First-principles data

With PET-MAD-S 1.6 (machine-learned potential), we obtain for Sr (#229) a unit cell volume (2 atoms) of 111.5 Å³ and a volume per atom of 55.74 Å³.

With GGA-PBEsol, we obtain for Nb4Pd7Pt5 (#8) a cell volume V (Z = 2) of 483.6 Å³.

With WC, we obtain for TaNbAs2O10 (#38) a conventional cell volume of 415.9 Å³, a number of atoms in the cell of 28 and a volume per atom of 14.85 Å³.

With GGA-PBEsol, we obtain for Co2PdZn2 (#139) a conventional cell volume of 122.1 Å³ and a number of atoms in the cell of 10.

Calculations on Cd2Cu5S7 (R3m) with r²SCAN yield a conventional cell volume (hexagonal axes, Z = 3) of 810.6 Å³.

With r2SCAN+U, we obtain for Cu2CdO4 (I41/a) a volume of the conventional unit cell of 298.8 Å³, a number of atoms in the cell of 28 and a volume per atom of 10.67 Å³.

Calculations on YbNiC2 (#38) with r²SCAN yield a unit cell volume (8 atoms) of 95.36 Å³.

Calculations on MoNi2Rh (Pnma) with r²SCAN yield a unit cell volume of 198.9 Å³ and a number of formula units Z of 4.